First-principles data

B2 YAu in Pm-3m was studied in r²SCAN, where its plasma frequency ω$_{p}$ equals 5.5 eV, its root-mean-square Fermi velocity equals 0.73 ×10⁶ m/s, its ω$_{log}$ equals 5.7 meV, its λ-weighted rms phonon frequency √⟨ω²⟩ equals 8.7 meV, its EPC constant λ × second moment of the phonon energy ⟨ω²⟩ equals 45 meV² and its λ-weighted median phonon energy equals 5.0 meV.

BaAu intermetallic in No. 62 was studied in PBEsol+SOC, where its plasma frequency ω$_{p}$ equals 2.4 eV, its root-mean-square Fermi velocity equals 0.35 ×10⁶ m/s, its electronic density of states N(E$_{F}$) for both spin directions equals 0.60 per eV per atom, its λ$_{ep}$ equals 0.30, its transport electron-phonon coupling constant equals 0.30 and its λ$_{tr}$-weighted median phonon energy equals 6.9 meV.

Sc$_{2}$Rh$_{3}$In intermetallic in No. 164 was studied in r²SCAN, where its plasma frequency along the a axis equals 2.2 eV and its ħω_p,c equals 2.1 eV.

Within r²SCAN, cobalt tin germanide (Co$_{3}$SnGe$_{2}$) in No. 191 is found to have a plasma frequency ω$_{p}$ of 5.1 eV, a root-mean-square Fermi velocity of 0.66 ×10⁶ m/s, an ω$_{log}$ of 18 meV, a λ-weighted rms phonon frequency √⟨ω²⟩ of 21 meV, an EPC constant λ × second moment of the phonon energy ⟨ω²⟩ of 110 meV² and a λ-weighted median phonon energy of 17 meV.

Within GGA-PBEsol, UPd2Si2 in I4/mmm, no. 139 is found to have a plasma energy ħω_p per spin of 1.3 eV, a density of states at the Fermi level per spin of 0.50 per eV per atom, a λ$_{ep}$ in each spin channel of 0.15 and an electron–phonon transport coupling constant λ$_{tr}$ for carriers of either spin of 0.18.

NbPd$_{4}$ intermetallic in No. 87 was studied in r²SCAN, where its plasma frequency along the a axis equals 3.8 eV and its ħω_p,c equals 3.8 eV.

Within r²SCAN, Nb$_{3}$Mo$_{5}$ intermetallic in No. 229 is found to have a plasma frequency ω$_{p}$ of 7.8 eV, a root-mean-square Fermi velocity of 0.87 ×10⁶ m/s, an electronic density of states N(E$_{F}$) for both spin directions of 0.50 per eV per atom, a λ$_{ep}$ of 0.26, a transport electron-phonon coupling constant of 0.25 and a λ$_{tr}$-weighted median phonon energy of 25 meV.

YMgIn intermetallic in No. 189 was studied in r²SCAN, where its plasma frequency along the a axis equals 1.3 eV and its ħω_p,c equals 2.3 eV.